When ZrTaV4 in F-43m is calculated with PET-OMat-S (machine-learned potential), the volume of the unit cell is 379.3 Å³ and the number of atoms in the cell is 24.
We ran r2SCAN+rVV10 on Magnéli phase V₅O₉ and found that its unit cell volume is 276.9 Å³ and its number of formula units Z is 2.
We ran DFT-r2SCAN on orthorhombic Sc₄TeS₂ in Cmcm and found that its conventional cell volume is 573.3 Å³, its number of atoms in the cell is 28 and its volume per atom is 20.47 Å³.
We ran PET-OMat-S (machine-learned potential) on InAlNSb in P3m1 and found that its unit cell volume is 88.80 Å³, its number of atoms in the cell is 4 and its volume per atom is 22.20 Å³.
When InSbO2F4 in P21/c is calculated with r2SCAN+rVV10, the unit cell volume is 202.7 Å³, the number of formula units Z is 2 and the volume per atom is 12.67 Å³.
We ran DFT-r2SCAN on tetragonal CrSrAs in P4/nmm and found that its cell volume V is 141.3 Å³ and its number of atoms in the cell is 6.
When half-Heusler NiTiSi is calculated with PET-OMAD-S (machine-learned potential), the unit cell volume is 168.4 Å³ and the number of atoms in the cell is 12.
When Al6TeSe5 in C2/m is calculated with DFT-PBEsol, the unit cell volume (24 atoms) is 492.2 Å³.
We ran DFT-r2SCAN on rhombohedral In₄CdSb₄Se in R3m and found that its cell volume (hexagonal axes) is 1022 Å³ and its number of atoms in the cell is 30.
When tetragonal CrAgNaO₄ in I4̄ is calculated with DFT-PBE, the unit cell volume is 252.6 Å³ and the number of formula units Z is 2.
We ran PET-OMat-S (machine-learned potential) on tetragonal SnZr₃ in I4̄ and found that its conventional cell volume is 755.3 Å³, its number of atoms in the cell is 32 and its volume per atom is 23.60 Å³.
When Ca3Ga3SnGe2H3 in R3 is calculated with DFT (LDA), the volume of the unit cell (hexagonal axes, Z = 3) is 618.4 Å³.
When monoclinic Al₂GaScN₄ in Pm is calculated with DFT-PBEsol, the conventional cell volume is 92.52 Å³ and the number of atoms in the cell is 8.
When monoclinic In₄Mg₇La₃ in C2/m is calculated with DFT-r2SCAN, the unit cell volume (Z = 2) is 739.5 Å³.
We ran MACE-MPA-0 (machine-learned potential) on cubic diindium sulfide in Pn3̄m and found that its unit cell volume (Z = 2) is 250.5 Å³.
When LiBaLaCl6 in P-31c is calculated with r2SCAN+rVV10, the unit cell volume (Z = 2) is 544.5 Å³ and the volume per atom is 30.25 Å³.